{"compound": "In2Al2PSb3", "space_group": "P-4m2", "method": "GAM", "heat of formation [eV/atom]": 0.19}
{"compound": "Nb3W5", "space_group": "No. 160", "method": "r²SCAN", "heat of formation [eV/atom]": -0.06}
{"compound": "ordered Sn0.125Ge0.75Si0.125", "space_group": "No. 160", "method": "DFT-LDA", "heat of formation [eV/atom]": 0.05}
{"compound": "LaAgAu4Ga2", "space_group": "No. 166", "method": "r²SCAN", "heat of formation [eV/atom]": -0.42}
{"compound": "ordered BeSiP1.5Sb0.5", "space_group": "No. 5", "method": "PET-OMat-S (machine-learned potential)", "heat of formation [eV/atom]": -0.23}
{"compound": "Fe7Ni", "space_group": "No. 229", "method": "r²SCAN", "heat of formation [eV/atom]": -0.04}
{"compound": "K2U(BO3)2", "space_group": "No. 166", "method": "r2SCAN+U", "heat of formation [eV/atom]": -2.84}
{"compound": "Ti2Se3S", "space_group": "Pm", "method": "r2SCAN+rVV10", "heat of formation [eV/atom]": -1.36}